Calculated properties

Q: What does r2SCAN+U give for Sr3Fe2GaO9 [P-3m1] (remark: metallic, and in good metals electrons carry most of the heat)?
A: The Pugh ratio (K/G) is 1.64, the longitudinal sound velocity is 6.97 km/s, the sound velocity vT (shear mode) is 4.04 km/s, the vm is 4.49 km/s, the ΘD is 594 K and the minimum lattice thermal conductivity κ_min is 1.7 W m-1 K-1.

Q: What does HSE06 give for tetragonal PbCd₁₅Ge₈Si₈P₃₂ [P-4]?
A: The calculated band-gap energy (incl. SOC) is 0.97 eV, the density ρ is 4.34 g/cm³ and the signed distance to the hull of all other phases (positive above) is 22 meV atom⁻¹.

Task: estimate the r²SCAN result for rhombohedral Cd₄HgS₅ [R3m].
Answer: shear elastic modulus 17 GPa and E 45 GPa

Task: estimate the r²SCAN result for tetragonal Bi₂TbO₄Br [P4/mmm].
Answer: shear elastic modulus 41.6 GPa, E 105 GPa, negative ratio of transverse to axial strain 0.27, density ρ 8.55 g/cm³, B 66.4 GPa and universal anisotropy index A^U 1.5